DFT results

MgMnSe2 [P-4m2] | DFT (PBEsol) | unit cell volume: 101.1 Å³ | number of atoms in the cell: 4
Rh2Pd3 [I4/mmm] | DFT (PBEsol) | cell volume V: 141.3 Å³ | number of formula units Z: 2
tetragonal Mg2HgZnS4 [#121] | PET-OMat-S (machine-learned potential) | conventional cell volume: 371.1 Å³ | number of formula units Z: 2 | volume per atom: 23.20 Å³
tetragonal Hg4ZnS5 [#119] | DFT (PBE) | unit cell volume: 510.2 Å³ | number of formula units Z: 2 | volume per atom: 25.51 Å³
Co [Fm-3m] | optB86b-vdW | conventional cell volume: 42.27 Å³ | number of atoms in the cell: 4 | volume per atom: 10.57 Å³
rhombohedral Bi3Sb5 [#160] | SevenNet-l3i5 (machine-learned potential) | unit-cell volume (hexagonal axes, Z = 3): 815.6 Å³ | volume per atom: 33.98 Å³
cubic Bi3IrO6 [#206] | HSE06 hybrid DFT | volume of the conventional unit cell (80 atoms): 1266 Å³
orthorhombic Ca3GeS4 [#25] | PET-OMat-S (machine-learned potential) | unit cell volume (Z = 1): 183.5 Å³